Computed values

Calculations on FeCo5Al6(010) surface (No. 65) (film thickness 12.0 Å) with DFT (r2SCAN) yield a surface energy γ of 2.62 J m-2.